DFT results

At the r²SCAN+SOC level, holes in ZnSiO3 in Ibam (remark: The holes are so heavy that they may hop rather than move in bands, which the calculation assumes) shows a S (300 K, doping 1e+18 cm⁻³) of 785 μV K⁻¹, a S (300 K, doping 1e+19 cm⁻³) of 587 μV K⁻¹, a S (300 K, doping 1e+20 cm⁻³) of 389 μV K⁻¹ and a S (300 K, doping 1e+21 cm⁻³) of 196 μV K⁻¹.
According to r²SCAN+SOC, electrons in Sr3Si2As4 in C2/c has a S (300 K, doping 1e+18 cm⁻³) of -440 μV K⁻¹, a S (300 K, doping 1e+19 cm⁻³) of -247 μV K⁻¹, a S (300 K, doping 1e+20 cm⁻³) of -101 μV K⁻¹ and a S (300 K, doping 1e+21 cm⁻³) of -34 μV K⁻¹.
At the r²SCAN+SOC level, positive charge carriers (holes) in Bi6TiO8(PO4)2 in C2 (remark: The holes are so heavy that they may hop rather than move in bands, which the calculation assumes) shows a S (300 K, doping 1e+18 cm⁻³) of 753 μV K⁻¹, a S (300 K, doping 1e+19 cm⁻³) of 554 μV K⁻¹, a S (300 K, doping 1e+20 cm⁻³) of 356 μV K⁻¹ and a S (300 K, doping 1e+21 cm⁻³) of 159 μV K⁻¹.
According to HSE06+SOC, CB electrons in stillwellite-type calcium borophosphate has a S (300 K, doping 1e+18 cm⁻³) of -408 μV K⁻¹, a S (300 K, doping 1e+19 cm⁻³) of -217 μV K⁻¹ and a S (300 K, doping 1e+20 cm⁻³) of -69 μV K⁻¹.
At the r²SCAN+SOC level, CB electrons in cubic double perovskite Sr2ZnMoO6 shows a S (300 K, doping 1e+18 cm⁻³) of -682 μV K⁻¹, a S (300 K, doping 1e+19 cm⁻³) of -484 μV K⁻¹, a S (300 K, doping 1e+20 cm⁻³) of -290 μV K⁻¹ and a S (300 K, doping 1e+21 cm⁻³) of -120 μV K⁻¹.
At the HSE06+SOC level, positive charge carriers (holes) in Mg2TaN3 in Cmc21 shows a S (300 K, doping 1e+18 cm⁻³) of 686 μV K⁻¹, a S (300 K, doping 1e+19 cm⁻³) of 488 μV K⁻¹, a S (300 K, doping 1e+20 cm⁻³) of 292 μV K⁻¹ and a S (300 K, doping 1e+21 cm⁻³) of 117 μV K⁻¹.
At the HSE06 level, CB electrons in HoD3-type thulium trihydride shows a S (300 K, doping 1e+18 cm⁻³) of -192 μV K⁻¹, a S (300 K, doping 1e+19 cm⁻³) of -184 μV K⁻¹ and a S (300 K, doping 1e+20 cm⁻³) of -55 μV K⁻¹.
According to HSE06+SOC, positive charge carriers (holes) in Ba2RhTeO6 in R-3m has a S (300 K, doping 1e+18 cm⁻³) of 439 μV K⁻¹, a S (300 K, doping 1e+19 cm⁻³) of 248 μV K⁻¹ and a S (300 K, doping 1e+20 cm⁻³) of 83 μV K⁻¹.
At the HSE06+SOC level, CB electrons in Sr3GaN3 in P63/m shows a S (300 K, doping 1e+18 cm⁻³) of -320 μV K⁻¹, a S (300 K, doping 1e+19 cm⁻³) of -141 μV K⁻¹ and a S (300 K, doping 1e+20 cm⁻³) of -38 μV K⁻¹.
At the r²SCAN+SOC level, CB electrons in RbCu2VS4 in Ama2 (remark: The undoped crystal's own electrons and holes change the coefficient by 10 μV/K or more up to 10¹⁹ per cm³ at 900 K, and the second set's often at heavier doping and lower temperature too. Those values hang on the gap, and on giving electrons and holes the same relaxation time. r2SCAN usually makes a gap too narrow; The electrons are so heavy that they may hop rather than move in bands, which the calculation assumes) shows a S (300 K, doping 1e+18 cm⁻³) of -721 μV K⁻¹, a S (300 K, doping 1e+19 cm⁻³) of -523 μV K⁻¹, a S (300 K, doping 1e+20 cm⁻³) of -326 μV K⁻¹ and a S (300 K, doping 1e+21 cm⁻³) of -144 μV K⁻¹.
At the r²SCAN+SOC level, holes in InSbTe3 in R3m (remark: The undoped crystal's own electrons and holes change the coefficient by 10 μV/K or more up to 10¹⁹ per cm³ at 300 K, up to 10²⁰ at 600 K and up to 10²⁰ at 900 K, and the second set's often at heavier doping and lower temperature too. Those values, of which some even have their sign reversed, hang on the overlap, and on giving electrons and holes the same relaxation time. r2SCAN can close a real gap. HSE06 gives these bands a gap of 0.12 eV) shows a S (300 K, doping 1e+18 cm⁻³) of -68 μV K⁻¹, a S (300 K, doping 1e+19 cm⁻³) of -14 μV K⁻¹, a S (300 K, doping 1e+20 cm⁻³) of 60 μV K⁻¹ and a S (300 K, doping 1e+21 cm⁻³) of 36 μV K⁻¹.
According to HSE06+SOC, CB electrons in colquiriite-type LiCaGaF6 has a S (300 K, doping 1e+18 cm⁻³) of -427 μV K⁻¹, a S (300 K, doping 1e+19 cm⁻³) of -233 μV K⁻¹ and a S (300 K, doping 1e+20 cm⁻³) of -77 μV K⁻¹.
At the r²SCAN+SOC level, positive charge carriers (holes) in TlHoS2 in R-3m shows a S (300 K, doping 1e+18 cm⁻³) of 376 μV K⁻¹, a S (300 K, doping 1e+19 cm⁻³) of 188 μV K⁻¹ and a S (300 K, doping 1e+20 cm⁻³) of 58 μV K⁻¹.
According to HSE06+SOC, CB electrons in Li5NbO5 in C2/c has a S (300 K, doping 1e+18 cm⁻³) of -479 μV K⁻¹, a S (300 K, doping 1e+19 cm⁻³) of -284 μV K⁻¹, a S (300 K, doping 1e+20 cm⁻³) of -113 μV K⁻¹ and a S (300 K, doping 1e+21 cm⁻³) of -45 μV K⁻¹.
At the HSE06+SOC level, positive charge carriers (holes) in Ag4Bi3InS8 in R-3m shows a S (300 K, doping 1e+18 cm⁻³) of 91 μV K⁻¹, a S (300 K, doping 1e+19 cm⁻³) of 266 μV K⁻¹, a S (300 K, doping 1e+20 cm⁻³) of 134 μV K⁻¹ and a S (300 K, doping 1e+21 cm⁻³) of 76 μV K⁻¹.
At the r²SCAN+SOC level, CB electrons in Ba3Te2S in P-3m1 shows a S (300 K, doping 1e+18 cm⁻³) of -496 μV K⁻¹, a S (300 K, doping 1e+19 cm⁻³) of -300 μV K⁻¹, a S (300 K, doping 1e+20 cm⁻³) of -124 μV K⁻¹ and a S (300 K, doping 1e+21 cm⁻³) of -30 μV K⁻¹.
According to r²SCAN+SOC, electrons in ScHCl in R-3m (remark: The undoped crystal's own electrons and holes change the coefficient by 10 μV/K or more up to 10²¹ per cm³ at 300 K, up to 10²¹ at 600 K and up to 10²¹ at 900 K, and the second set's often at heavier doping and lower temperature too. Those values hang on the overlap, and on giving electrons and holes the same relaxation time. r2SCAN can close a real gap. HSE06 gives these bands no gap) has a S (300 K, doping 1e+18 cm⁻³) of -31 μV K⁻¹, a S (300 K, doping 1e+19 cm⁻³) of -31 μV K⁻¹, a S (300 K, doping 1e+20 cm⁻³) of -32 μV K⁻¹ and a S (300 K, doping 1e+21 cm⁻³) of -30 μV K⁻¹.
At the r²SCAN+SOC level, positive charge carriers (holes) in barium carbide (BaC2) in C2/c shows a S (300 K, doping 1e+18 cm⁻³) of 748 μV K⁻¹, a S (300 K, doping 1e+19 cm⁻³) of 549 μV K⁻¹, a S (300 K, doping 1e+20 cm⁻³) of 351 μV K⁻¹ and a S (300 K, doping 1e+21 cm⁻³) of 161 μV K⁻¹.
At the HSE06+SOC level, positive charge carriers (holes) in Ca2ZnO3 in Cmc21 shows a S (300 K, doping 1e+18 cm⁻³) of 776 μV K⁻¹, a S (300 K, doping 1e+19 cm⁻³) of 578 μV K⁻¹, a S (300 K, doping 1e+20 cm⁻³) of 379 μV K⁻¹ and a S (300 K, doping 1e+21 cm⁻³) of 177 μV K⁻¹.
According to HSE06+SOC, CB electrons in RbLuSe2 in R-3m has a S (300 K, doping 1e+18 cm⁻³) of -520 μV K⁻¹, a S (300 K, doping 1e+19 cm⁻³) of -324 μV K⁻¹, a S (300 K, doping 1e+20 cm⁻³) of -144 μV K⁻¹ and a S (300 K, doping 1e+21 cm⁻³) of -38 μV K⁻¹.
At the r²SCAN+SOC level, holes in Mg(BH4)2 in P42nm shows a S (300 K, doping 1e+18 cm⁻³) of 738 μV K⁻¹, a S (300 K, doping 1e+19 cm⁻³) of 541 μV K⁻¹, a S (300 K, doping 1e+20 cm⁻³) of 350 μV K⁻¹ and a S (300 K, doping 1e+21 cm⁻³) of 188 μV K⁻¹.
According to HSE06+SOC, CB electrons in Na4Ti5O12 in C2/m has a S (300 K, doping 1e+18 cm⁻³) of -723 μV K⁻¹, a S (300 K, doping 1e+19 cm⁻³) of -525 μV K⁻¹, a S (300 K, doping 1e+20 cm⁻³) of -327 μV K⁻¹ and a S (300 K, doping 1e+21 cm⁻³) of -129 μV K⁻¹.
According to HSE06+SOC, electrons in MgHfO3 in R-3 has a S (300 K, doping 1e+18 cm⁻³) of -776 μV K⁻¹, a S (300 K, doping 1e+19 cm⁻³) of -577 μV K⁻¹, a S (300 K, doping 1e+20 cm⁻³) of -379 μV K⁻¹ and a S (300 K, doping 1e+21 cm⁻³) of -182 μV K⁻¹.
At the r²SCAN+SOC level, CB electrons in 6H-rubidium zinc fluoride shows a S (300 K, doping 1e+18 cm⁻³) of -394 μV K⁻¹, a S (300 K, doping 1e+19 cm⁻³) of -202 μV K⁻¹ and a S (300 K, doping 1e+20 cm⁻³) of -66 μV K⁻¹.
At the r²SCAN+SOC level, positive charge carriers (holes) in CaCuScTe3 in P21/m (remark: The undoped crystal's own electrons and holes change the coefficient by 10 μV/K or more up to 10¹⁹ per cm³ at 600 K and up to 10²⁰ at 900 K, and the second set's often at heavier doping and lower temperature too. Those values, of which some even have their sign reversed, hang on the gap, and on giving electrons and holes the same relaxation time. r2SCAN usually makes a gap too narrow. HSE06 gives these bands a gap of 0.70 eV) shows a S (300 K, doping 1e+18 cm⁻³) of 418 μV K⁻¹, a S (300 K, doping 1e+19 cm⁻³) of 238 μV K⁻¹, a S (300 K, doping 1e+20 cm⁻³) of 95 μV K⁻¹ and a S (300 K, doping 1e+21 cm⁻³) of 26 μV K⁻¹.
According to r²SCAN+SOC, electrons in Y2Si2O7 in P21/m has a S (300 K, doping 1e+18 cm⁻³) of -442 μV K⁻¹, a S (300 K, doping 1e+19 cm⁻³) of -248 μV K⁻¹, a S (300 K, doping 1e+20 cm⁻³) of -90 μV K⁻¹ and a S (300 K, doping 1e+21 cm⁻³) of -28 μV K⁻¹.
At the r²SCAN+SOC level, holes in AgCd2AlSe4 in I-42m shows a S (300 K, doping 1e+18 cm⁻³) of 579 μV K⁻¹, a S (300 K, doping 1e+19 cm⁻³) of 385 μV K⁻¹, a S (300 K, doping 1e+20 cm⁻³) of 217 μV K⁻¹ and a S (300 K, doping 1e+21 cm⁻³) of 109 μV K⁻¹.
According to HSE06+SOC, CB electrons in Bi2MgTe4 in R-3m has a S (300 K, doping 1e+18 cm⁻³) of -324 μV K⁻¹, a S (300 K, doping 1e+19 cm⁻³) of -153 μV K⁻¹ and a S (300 K, doping 1e+20 cm⁻³) of -44 μV K⁻¹.
At the r²SCAN+SOC level, positive charge carriers (holes) in CaAu2F12 in P-4m2 shows a S (300 K, doping 1e+18 cm⁻³) of 701 μV K⁻¹, a S (300 K, doping 1e+19 cm⁻³) of 504 μV K⁻¹, a S (300 K, doping 1e+20 cm⁻³) of 309 μV K⁻¹ and a S (300 K, doping 1e+21 cm⁻³) of 139 μV K⁻¹.
According to r²SCAN+SOC, holes in AgMg2AlS4 in I-42m has a S (300 K, doping 1e+18 cm⁻³) of 704 μV K⁻¹, a S (300 K, doping 1e+19 cm⁻³) of 506 μV K⁻¹, a S (300 K, doping 1e+20 cm⁻³) of 311 μV K⁻¹ and a S (300 K, doping 1e+21 cm⁻³) of 136 μV K⁻¹.
According to HSE06+SOC, positive charge carriers (holes) in TlC3H2Se in P-1 has a S (300 K, doping 1e+18 cm⁻³) of 583 μV K⁻¹, a S (300 K, doping 1e+19 cm⁻³) of 386 μV K⁻¹, a S (300 K, doping 1e+20 cm⁻³) of 196 μV K⁻¹ and a S (300 K, doping 1e+21 cm⁻³) of 53 μV K⁻¹.
According to HSE06+SOC, CB electrons in Mg2CdZn2Te5 in I-4m2 has a S (300 K, doping 1e+18 cm⁻³) of -251 μV K⁻¹, a S (300 K, doping 1e+19 cm⁻³) of -92 μV K⁻¹ and a S (300 K, doping 1e+20 cm⁻³) of -23 μV K⁻¹.